DFT results

formula  space group  system  method  result
CaAgRhF6  P42nm  -  r2SCAN  formation energy relative to the convex hull 38 meV/atom; cohesive energy (E_coh) 4.20 eV atom⁻¹; calculated density 4.52 g cm⁻³
Zr-Mn-Fe compound Zr₂MnFe  P4/mmm, no. 123  -  r2SCAN  ΔHf -0.03 eV atom⁻¹
chalcopyrite cadmium tin diphosphide  -  temperature: 900, bands: hse06, doping: 19  Boltzmann transport with scattering in proportion to the density of states (r2SCAN's bands fitted to HSE06's, with spin-orbit coupling)  n-type Seebeck coefficient S (10¹⁹ cm⁻³, 900 K, DOS-proportional scattering) -97 μV/K; Seebeck coefficient at 900 K and a hole concentration of 10¹⁹ cm⁻³ (scattering rate proportional to the DOS) 356 μV/K
BaNb₃O₇N  Cm, no. 8  -  r2SCAN  number of 5p electrons per barium atom in filled states 5.9; VBM-referenced center of mass of the occupied Ba 5p partial DOS -11.64 eV; number of 4d electrons per niobium atom in filled states 2.6; VBM-referenced center of mass of the occupied Nb 4d partial DOS -4.29 eV; number of 2p electrons per oxygen atom in filled states 4.9; VBM-referenced center of mass of the occupied O 2p partial DOS -3.49 eV